Calculated properties

[optB88-vdW] SrCa3Ag6Ga2 (R3m): unit cell volume (hexagonal axes) = 795.6 Å³, number of formula units Z = 3
[r²SCANh] Ca7VMo8O32 (P1, triclinic): unit cell volume = 611.0 Å³, number of atoms in the cell = 48
[MACE-MPA-0 (machine-learned potential)] Ba2BiSbO6 (R-3, rhombohedral): unit cell volume (hexagonal axes, 30 atoms) = 489.5 Å³
[r²SCAN] BaCd2F6 (P-31m, trigonal): unit cell volume = 164.1 Å³, number of atoms in the cell = 9, volume per atom = 18.23 Å³
[PET-OMat-S (machine-learned potential)] Ag3CuAl2 (P3m1, trigonal): unit cell volume = 98.21 Å³, number of formula units Z = 1
[r²SCAN+rVV10] La2Ti3O9 (C2/m, monoclinic): unit cell volume = 695.0 Å³, number of formula units Z = 4
[r²SCAN] Mg3HfAu4 (P4/mmm, tetragonal): unit cell volume = 143.7 Å³, number of atoms in the cell = 8, volume per atom = 17.96 Å³
[r²SCAN] antiperovskite Sr3SnO (Pm-3m, cubic): unit cell volume (5 atoms) = 136.8 Å³